When Y3Ni2PdIn3 (P-62m, #189) is calculated with r2SCAN meta-GGA, the energy of formation is -0.6 eV/atom.